HSE06 run on CsKSb2SSe3 (space group P1, no. 1) finished: unit cell volume = 304.0 Å³, number of formula units Z = 1
HSE06 run on Na2PbF2I4 (space group I4/mmm) finished: volume of the unit cell (18 atoms) = 581.0 Å³
HSE06 run on Pb15PdS32 (space group I4, no. 79) finished: volume of the unit cell (Z = 2) = 2305 Å³
r²SCAN run on La3Pd4 (space group R-3) finished: unit-cell volume (hexagonal axes) = 987.4 Å³, number of formula units Z = 6
vdW-DF3-opt2 run on Na2SO3 (space group P-3, no. 147) finished: unit cell volume = 156.6 Å³, number of atoms in the cell = 12
PET-MAD-S 1.6 (machine-learned potential) run on K2NaLiS2 (space group P-4m2) finished: conventional cell volume (6 atoms) = 142.7 Å³
PBEsol run on SrCa5Zn4 (space group P4/mmm) finished: volume of the unit cell = 275.7 Å³, number of formula units Z = 1
revTPSS run on Nb2CrAg (space group P4/mmm) (remark: doubtful: it relaxed to a cell whose proportions differ from the given one's by over 8%) finished: unit cell volume = 64.77 Å³, number of atoms in the cell = 4, volume per atom = 16.19 Å³
optB86b-vdW run on TiTaSe4 (space group P2/m, no. 10) finished: conventional cell volume = 130.4 Å³, number of formula units Z = 1
PBEsol run on ordered Na0.5Li0.5BO2 (space group Pc, no. 7) finished: cell volume (16 atoms) = 166.2 Å³
AM05 run on Cs2Cu2Cl2IBr (space group Amm2) finished: unit cell volume = 512.9 Å³, number of formula units Z = 2
PBE run on In2GaAs3 (space group Cc, no. 9) finished: unit-cell volume (24 atoms) = 659.8 Å³